Calculations on Pnma Ni2Si(001) on I4/mmm Ba4Sb2O(001) with r2SCAN+rVV10 with HSE06 band edges (remark: this method failed a lab check: a barrier's change between two metals on one substrate) yield a barrier height Φ$_{Bn}$ of 0.690 eV and a barrier height Φ$_{Bp}$ of 0.266 eV. With r2SCAN+rVV10 with HSE06 band edges, we obtain for cubic K$_{2}$Pt (110) covered by orthorhombic YSi (001) (remark: this method failed a lab check: a barrier's change between two metals on one substrate) a barrier height Φ$_{Bn}$ of 0.349 eV and a barrier height Φ$_{Bp}$ of 1.48 eV. Calculations on Fm-3m Pt(100) on Pnnm OsP2(101) with r2SCAN+rVV10 with HSE06 band edges (remark: this method failed a lab check: a barrier's change between two metals on one substrate) yield a barrier height Φ$_{Bn}$ of 0.863 eV and a barrier height Φ$_{Bp}$ of 0.514 eV. With r2SCAN with HSE06 band edges, we obtain for RhSn/Si (110) (remark: this method failed its lab check) a barrier height Φ$_{Bn}$ of 0.60 eV and a barrier height Φ$_{Bp}$ of 0.51 eV.